Formula; Symmetry; Theory; Result
Ir₂VTiCa; I4̄m2; r2SCAN meta-GGA; "G 47.1 GPa; modulus of elasticity 128 GPa; Poisson's coefficient ν 0.36; density 9.30 g/cc; bulk modulus B 149 GPa; universal anisotropic index 0.31"
ZnLiBS₃; Cc; r2SCAN meta-GGA; "G 24 GPa; modulus of elasticity 60 GPa"
Nb6CoAl; Pm-3; r2SCAN meta-GGA; "G 76.8 GPa; modulus of elasticity 201 GPa; Poisson's coefficient ν 0.31; density 7.94 g/cc; bulk modulus B 177 GPa; universal anisotropic index 0.35"
Sn₂IrCa; Cmcm; r2SCAN meta-GGA; "G 43.4 GPa; modulus of elasticity 111 GPa; Poisson's coefficient ν 0.28; density 8.77 g/cc; bulk modulus B 83.3 GPa; universal anisotropic index 0.99"
BaTl₂Se₂; R3̄m; r2SCAN meta-GGA; "G 12 GPa; modulus of elasticity 30 GPa"
CoHoC₂; Amm2; r2SCAN meta-GGA; "G 106 GPa; modulus of elasticity 267 GPa; Poisson's coefficient ν 0.26; density 8.80 g/cc; bulk modulus B 176 GPa; universal anisotropic index 0.45"
Al₂Mg₅Sr; Immm; r2SCAN meta-GGA; "G 24.0 GPa; modulus of elasticity 59.7 GPa; Poisson's coefficient ν 0.24; density 2.17 g/cc; bulk modulus B 38.7 GPa; universal anisotropic index 1.4"
Bi₃LaO₆; Ia3̄; r2SCAN meta-GGA; "G 20 GPa; modulus of elasticity 58 GPa"
BiBa₆Te₂I₃; C2/m; r2SCAN+rVV10; "G 14.6 GPa; modulus of elasticity 37.3 GPa; Poisson's coefficient ν 0.27; density 5.33 g/cc; bulk modulus B 27.4 GPa; universal anisotropic index 3.0"
tristrontium tungstate (Sr₃WO₆); P2₁/c; r2SCAN meta-GGA; "G 54 GPa; modulus of elasticity 140 GPa"
Sn₂Ta₃Ti₃; R32; r2SCAN meta-GGA; "G 40.6 GPa; modulus of elasticity 112 GPa; Poisson's coefficient ν 0.37; density 10.5 g/cc; bulk modulus B 147 GPa; universal anisotropic index 0.91"
MgVO₅As; P2₁2₁2₁; r2SCAN meta-GGA; "G 35.5 GPa; modulus of elasticity 89.8 GPa; Poisson's coefficient ν 0.27; density 3.77 g/cc; bulk modulus B 61.3 GPa; universal anisotropic index 0.78"
SnZnCaAs₂; Cmc2₁; r2SCAN meta-GGA; "G 26.7 GPa; modulus of elasticity 67.1 GPa; Poisson's coefficient ν 0.26; density 5.03 g/cc; bulk modulus B 46.1 GPa; universal anisotropic index 0.47"
MnCo5Ga6; Immm; r2SCAN meta-GGA; "G 68.9 GPa; modulus of elasticity 182 GPa; Poisson's coefficient ν 0.32; density 8.82 g/cc; bulk modulus B 165 GPa; universal anisotropic index 2.1"
Zn₃RuY₄; P4/mmm; r2SCAN meta-GGA; "G 38.4 GPa; modulus of elasticity 98.3 GPa; Poisson's coefficient ν 0.28; density 6.19 g/cc; bulk modulus B 73.8 GPa; universal anisotropic index 0.16"
In₇Mg₂Ba₃; R3̄m; r2SCAN meta-GGA; "G 24.8 GPa; modulus of elasticity 61.1 GPa; Poisson's coefficient ν 0.23; density 5.93 g/cc; bulk modulus B 38.2 GPa; universal anisotropic index 0.03"
ZrScN; P6̄m2; r2SCAN meta-GGA; "G 68 GPa; modulus of elasticity 172 GPa"
SnAuYS₃; Cmcm; r2SCAN meta-GGA; "G 22.4 GPa; modulus of elasticity 58.1 GPa; Poisson's coefficient ν 0.30; density 5.69 g/cc; bulk modulus B 44.6 GPa; universal anisotropic index 1.4"
InAu₂Ca; Fm3̄m; r2SCAN meta-GGA; "G 18.9 GPa; modulus of elasticity 52.1 GPa; Poisson's coefficient ν 0.38; density 10.7 g/cc; bulk modulus B 72.1 GPa; universal anisotropic index 0.25"
SnTaHf; I4/mmm; r2SCAN meta-GGA; "G 39.5 GPa; modulus of elasticity 108 GPa; Poisson's coefficient ν 0.37; density 12.7 g/cc; bulk modulus B 141 GPa; universal anisotropic index 9.8"
Sn₆Fe₆Y; Immm; r2SCAN meta-GGA; "G 65.1 GPa; modulus of elasticity 161 GPa; Poisson's coefficient ν 0.24; density 8.29 g/cc; bulk modulus B 103 GPa; universal anisotropic index 0.27"
Ni₅GeSe₂; I4/mmm; r2SCAN+rVV10; "G 44.4 GPa; modulus of elasticity 108 GPa; Poisson's coefficient ν 0.21; density 7.60 g/cc; bulk modulus B 55.2 GPa; universal anisotropic index 1.3"
Ag3Sn2Ge3P6; I-43m; r2SCAN meta-GGA; "G 36.7 GPa; modulus of elasticity 93.8 GPa; Poisson's coefficient ν 0.28; density 5.47 g/cc; bulk modulus B 70.1 GPa; universal anisotropic index 0.65"
MnMgTe₂; P4̄m2; r2SCAN meta-GGA; "G 13 GPa; modulus of elasticity 35 GPa"
AgIn3Sb2Te2; P-4m2; r2SCAN meta-GGA; "G 18 GPa; modulus of elasticity 46 GPa"
Al₂SeS₂; P3m1; r2SCAN+rVV10; "G 25 GPa; modulus of elasticity 64 GPa"
Ir₆HfSc; P4/mmm; r2SCAN meta-GGA; "G 147 GPa; modulus of elasticity 375 GPa; Poisson's coefficient ν 0.28; density 18.8 g/cc; bulk modulus B 282 GPa; universal anisotropic index 0.81"
Cu₄Sr₃; Cmcm; r2SCAN meta-GGA; "G 17.9 GPa; modulus of elasticity 46.7 GPa; Poisson's coefficient ν 0.30; density 5.07 g/cc; bulk modulus B 38.5 GPa; universal anisotropic index 0.40"
ordered Ga₃.₅Al₃.₅O₉; R32; r2SCAN+rVV10; "G 41 GPa; modulus of elasticity 112 GPa"
Ru₂CaGe₂; I4/mmm; r2SCAN meta-GGA; "G 56.0 GPa; modulus of elasticity 144 GPa; Poisson's coefficient ν 0.29; density 7.13 g/cc; bulk modulus B 112 GPa; universal anisotropic index 0.22"
iron(II) molybdate (FeMoO₄); Pnc2; r2SCAN+U; "G 79 GPa; modulus of elasticity 208 GPa"
Sn₂GaPd₆; P6̄2m; r2SCAN meta-GGA; "G 35.1 GPa; modulus of elasticity 97.4 GPa; Poisson's coefficient ν 0.39; density 10.7 g/cc; bulk modulus B 136 GPa; universal anisotropic index 3.0"